First-principles data

CsNH2SO3 (P21/c) | r2SCAN | single-axis rms displacement u_rms (Cs, 298 K) 0.158 Å | single-axis rms displacement u_rms (N, 298 K) 0.158 Å | single-axis rms displacement u_rms (H, 298 K) 0.202 Å | single-axis rms displacement u_rms (S, 298 K) 0.137 Å | single-axis rms displacement u_rms (O, 298 K) 0.175 Å
Pt2Se3Te (C2/m), Sb substituting for Pt (next to 5 Se and 1 Te), 1 in 12 | r2SCAN+rVV10 | substitution energy 0.95 eV
Ba2PtSn6 (P-3m1) | r2SCAN | Ba 5p orbital occupancy per atom 6.0 | occupied Ba 5p band center relative to the Fermi level -14.15 eV | Pt 5d orbital occupancy per atom 9.1 | occupied Pt 5d band center relative to the Fermi level -3.57 eV | Sn 5s orbital occupancy per atom 1.6 | occupied Sn 5s band center relative to the Fermi level -7.05 eV
NiMo6Te6 (C2/m) | r2SCAN+rVV10 | largest local moment 1.04 Bohr magnetons | magnetisation μ0M 0.00 T | absolute spin polarisation at the Fermi level 0.00 % | energetic preference for ferromagnetism over the lowest-lying alternative ordering -16 meV per magnetic atom
hexagonal La2O3, missing oxygen atom next to a missing oxygen atom | PBE0 | trap level Et − Ev (3+/2+) 4.04 eV | trap level Et − Ev (2+/1+) 4.30 eV | trap level Et − Ev (1+/0) 4.88 eV | acceptor ionization energy (0/1-) 5.23 eV
Ge–Hg0.0625Mg0.9375S0.5625Se0.4375 heterointerface on a (110) Ge substrate | HSE06 + spin-orbit coupling | VBM of the first layer relative to the second layer 2.411 eV | calculated bandgap of the first layer 0.716 eV | calculated bandgap of the second layer 3.347 eV
PdRhTe3 (Cmc21) | r2SCAN | incompressibility 99 GPa
NiPdS3 (P21/m) | r2SCAN+rVV10 | crystal density 4.47 g/cm³ | energy relative to the most stable decomposition products 138 meV per atom | crystal binding energy relative to isolated atoms 4.04 eV atom⁻¹
K2Ba3Cu2Sb2S10 (C2/m) | r2SCAN and r2SCAN+rVV10 | ion-clamped dielectric constant 5.67 | ionic contribution to the dielectric constant 7.34 | refractive index (RI) 2.38 | birefringence δ 0.313 | reflectance R (hν < Eg) 0.167 | electronic dipole polarizability 69.1 Å³ per formula unit
Ba2Cu2In (Immm) | r2SCAN | electronic DOS in a window of about ±0.2 eV centered on the Fermi energy 0.670 states/eV per atom | GH 13.54 GPa | Young's modulus E in the Hill approximation 35.82 GPa | νH 0.323 | speed of sound (longitudinal, polycrystalline) 2.916 km/s | polycrystalline transverse sound velocity 1.492 km/s
C12H8CuN5S2 (P-1) | r2SCAN+rVV10 | energy above the convex hull 280 meV per atom | crystal binding energy relative to isolated atoms 5.09 eV atom⁻¹ | crystal density 1.82 g/cm³
RuInSn (P4/nmm) | r2SCAN | bandwidth of hyperbolic dispersion 0.00 eV | avg. Im ε_inter for λ from 800 to 2500 nm 5.8
Ba2MnZrS5 (Cmc21) | r2SCAN+rVV10 | CBM effective mass 0.65 mₑ
Pb3SSe2 (P21/m) | PET-OMAD-S (machine-learned potential) | lowest zone-center optical phonon frequency (negative if imaginary) 29.91 1/cm
B2NP (R3m) | SevenNet-l3i5 (machine-learned potential) (remark: doubtful: it relaxed to a cell whose proportions differ from the given one's by over 8%) | elastic stiffness coefficient c44 141.5 GPa | νH 0.271 | empirical Vickers hardness estimate 22.34 GPa | speed of sound (longitudinal, polycrystalline) 11.73 km/s | polycrystalline transverse sound velocity 6.579 km/s | Debye temperature (elastic) 1086 K
Ta2Nb3 (C2/m) | r2SCAN | density of states at the Fermi level with spin-orbit coupling 1.25 per eV per atom | cohesive energy with SOC 6.83 eV atom⁻¹
Mg3WN4 (Pmn21) | r2SCAN | ΔE(VB1–VB2) 0.00 eV
Hg2ReBr8 (C2/m) | r2SCAN+rVV10 | intralayer electron effective mass 19 mₑ | m*_DOS (electrons) 12 mₑ | conduction band effective density of states Nc at room temperature 1e+21 cm^-3 | energy separation to the next conduction band of the same spin 0.00 eV | hole effective mass 2.9 mₑ | intralayer hole effective mass 7.8 mₑ
Mg3Au (P-3c1) | r2SCAN | ρλ product along the least favorable axis 20.7 ×10⁻¹⁶ Ω m²
(101)-oriented Hf2Si surface (Fddd) | r2SCAN | surface formation energy 2.22 J/m2
TiVN2 (R-3m), -0.75% biaxial strain parallel to (0001) | PBEsol | calculated E_gap 0.00 eV
BaAg2Sn (R-3m) | r2SCAN | elastic tensor component C11 93.1 GPa | elastic tensor component C12 37.0 GPa | elastic tensor component C13 19.2 GPa | elastic tensor component C33 57.5 GPa | elastic tensor component C44 14.1 GPa | elastic tensor component C14 3.3 GPa
TlInMo2O8 (Pnma) | r2SCAN | mean atomic volume 16.5 Å³/atom
ML MoTe2 supported on PtTe | r2SCAN+rVV10 | energy per unit area to separate the interface into unrelaxed slabs 0.343 J/m2 | monolayer–substrate separation 3.58 Å | work function Φ of the contact 4.773 eV | vacuum level (VL) shift due to the added sheet -0.123 eV